Simulation summary

Crystal  Space group  System  Theory  Remark  Substitutional energy [eV]
Pb₃SSeTe  C2/m  point defect Cl_S, sublattice concentration 1/6  LAK  doubtful: it includes the strain energy of another functional's geometry  -0.45
ordered In₀.₈Al₀.₂P₀.₈As₀.₂  Imm2  point defect Sn_In (site 3 of 4), sublattice concentration 1/12  SevenNet-l3i5 (machine-learned potential)  -  0.50